Computed values

Crystal & Symmetry & Method & Vibrational entropy (50 K) [J/(mol K)] & Vibrational entropy (100 K) [J/(mol K)] & Vibrational entropy (200 K) [J/(mol K)] & Vibrational entropy (298 K) [J/(mol K)] & Vibrational entropy (600 K) [J/(mol K)] & Vibrational entropy (1000 K) [J/(mol K)] \\
\hline
ordered ZnSn$_{0.5}$Si$_{0.5}$As$_{2}$ & I$\bar{4}$, no. 82 & r2SCAN meta-GGA & 15.6 & 45.2 & 95.6 & 131.2 & 198.0 & 248.4 \\
O4 Rb2 W1 & C2/m, no. 12 & r2SCAN meta-GGA & 41.3 & 96.6 & 173.6 & 226.8 & 333.9 & 418.6 \\
Ca2 Cu2 S5 Zr1 & C2/m, no. 12 & r2SCAN meta-GGA & 31 & 101 & 226 & 314 & 481 & 607 \\
tetragonal YOCl & P4/nmm & r2SCAN meta-GGA & 6.0 & 22.2 & 53.4 & 77.4 & 125.4 & 162.6 \\
Al1 Mn1 Si1 & Pnma, no. 62 & r2SCAN meta-GGA & 0.9 & 7.8 & 32.1 & 54.3 & 101.1 & 138.0 \\
Ag2 F8 Ni1 Rh1 & P2/m, no. 10 & r²SCAN+U & 43 & 114 & 241 & 337 & 530 & 680 \\
Pb7 Sn1 Te8 & Fm$\bar{3}$m, no. 225 & r²SCAN+rVV10 & 221 & 450 & 714 & 870 & 1147 & 1350 \\
Mn2 Rh1 Se4 & Cm, no. 8 & r2SCAN meta-GGA & 29.4 & 91.0 & 188.3 & 253.4 & 372.4 & 460.6 \\